{"compound": "β-Sr2SiO4", "space_group": "#14", "system": "P_Si, growth conditions giving the lowest defect formation energy", "method": "r²SCAN with HSE06 band edges", "remark": "further charges may be stable", "formation energy at the VBM for charge state +1 [eV]": -3.91, "formation energy at the VBM for charge state -1 [eV]": 6.37}
{"compound": "orthorhombic ZnGeN2", "system": "(010) face", "method": "DD-RSH-CAM, as a correction to r²SCAN+rVV10", "surface electron affinity χ calculated with DD-RSH-CAM [eV]": 3.33, "ionisation energy of the most stable surface (DD-RSH-CAM) [eV]": 7.15}